ClHNa2 [No. 166] | DFT-PBEsol | unit cell volume (hexagonal axes): 217.8 Å³ | number of atoms in the cell: 12 | volume per atom: 18.15 Å³
HSbSr [No. 11] | r2SCAN+D3(BJ)-ATM+SOC | cell volume V: 155.5 Å³ | number of formula units Z: 2 | volume per atom: 25.91 Å³
Ag6Si2O7 [C2/m] | DFT-r2SCAN | cell volume (90 atoms): 1279 Å³
Ag [Fm-3m] | DFT-r2SCAN | unit cell volume (4 atoms): 69.24 Å³
AtF2ISr2 [No. 99] | r2SCAN+rVV10 | unit cell volume: 163.6 Å³ | number of formula units Z: 1
CN4Ti5 [No. 71] | DFT-PBE | cell volume V (20 atoms): 193.8 Å³
tin(IV) sulfide (SnS2) [No. 33] | DFT-r2SCAN | unit cell volume (Z = 4): 342.2 Å³
nickel monoboride (NiB) [No. 11] | DFT (LDA) | unit cell volume (Z = 2): 30.64 Å³
ordered Sn0.125Si0.875C [No. 216] | DFT-PBE | unit cell volume: 713.2 Å³ | number of atoms in the cell: 64
Ag2FeSe4Sn [No. 31] | r2SCAN+rVV10 | unit cell volume: 413.6 Å³ | number of atoms in the cell: 16
Ag2Cu2GaInSc2 [No. 115] | PET-MAD-S 1.6 (machine-learned potential) | volume of the conventional unit cell: 135.3 Å³ | number of formula units Z: 1 | volume per atom: 16.91 Å³
A15 Nb3Si [Pm-3n] | DFT-PBEsol | conventional cell volume: 129.7 Å³ | number of atoms in the cell: 8